Crystal; Space group; Method; Result
C4H8Cl2CoO2; C2/c; r2SCAN+rVV10; "mean on-site interatomic force constant (IFC) for Co 122 N/m; mean on-site interatomic force constant (IFC) for H 231 N/m; mean on-site interatomic force constant (IFC) for C 824 N/m; mean on-site interatomic force constant (IFC) for O 454 N/m; mean on-site interatomic force constant (IFC) for Cl 66 N/m"
Mg2PdO4; Cmmm; r2SCAN meta-GGA; "mean on-site interatomic force constant (IFC) for Mg 155 N/m; mean on-site interatomic force constant (IFC) for Pd 684 N/m; mean on-site interatomic force constant (IFC) for O 223 N/m"
NbCu₃SeS₃; R3m; r2SCAN meta-GGA; "mean on-site interatomic force constant (IFC) for Cu 76 N/m; mean on-site interatomic force constant (IFC) for Nb 408 N/m; mean on-site interatomic force constant (IFC) for Se 142 N/m; mean on-site interatomic force constant (IFC) for S 158 N/m"
Y₆AsO₁₂; R3̄; r2SCAN meta-GGA; "mean on-site interatomic force constant (IFC) for Y 188 N/m; mean on-site interatomic force constant (IFC) for As 404 N/m; mean on-site interatomic force constant (IFC) for O 170 N/m"
Hf₃Ba₂S₈; C2/m; r2SCAN+rVV10; "mean on-site interatomic force constant (IFC) for Ba 80 N/m; mean on-site interatomic force constant (IFC) for Hf 181 N/m; mean on-site interatomic force constant (IFC) for S 120 N/m"
GaCdCuS₃; Cm; r2SCAN meta-GGA; "mean on-site interatomic force constant (IFC) for Cu 61 N/m; mean on-site interatomic force constant (IFC) for Cd 98 N/m; mean on-site interatomic force constant (IFC) for Ga 169 N/m; mean on-site interatomic force constant (IFC) for S 149 N/m"
ordered Mg₀.₂Cd₀.₈O; I4/m; r2SCAN meta-GGA; "mean on-site interatomic force constant (IFC) for Mg 109 N/m; mean on-site interatomic force constant (IFC) for Cd 144 N/m; mean on-site interatomic force constant (IFC) for O 120 N/m"
Ir₃Mn; Pm3̄m; r2SCAN meta-GGA; "mean on-site interatomic force constant (IFC) for Mn 156 N/m; mean on-site interatomic force constant (IFC) for Ir 202 N/m"
CdSnSbP; Cc; r2SCAN+rVV10; "mean on-site interatomic force constant (IFC) for Cd 86 N/m; mean on-site interatomic force constant (IFC) for Sn 156 N/m; mean on-site interatomic force constant (IFC) for Sb 130 N/m; mean on-site interatomic force constant (IFC) for P 149 N/m"
CoZn₃O₄; Pmn2₁; r2SCAN+U; "mean on-site interatomic force constant (IFC) for Zn 176 N/m; mean on-site interatomic force constant (IFC) for Co 191 N/m; mean on-site interatomic force constant (IFC) for O 202 N/m"
CH₃KN₂O; Pbca; r2SCAN+rVV10; "mean on-site interatomic force constant (IFC) for K 41 N/m; mean on-site interatomic force constant (IFC) for C 871 N/m; mean on-site interatomic force constant (IFC) for O 373 N/m; mean on-site interatomic force constant (IFC) for N 691 N/m; mean on-site interatomic force constant (IFC) for H 262 N/m"
Cr₂CuSrO₈; P1̄; r2SCAN meta-GGA; "mean on-site interatomic force constant (IFC) for Sr 47 N/m; mean on-site interatomic force constant (IFC) for Cu 184 N/m; mean on-site interatomic force constant (IFC) for Cr 974 N/m; mean on-site interatomic force constant (IFC) for O 265 N/m"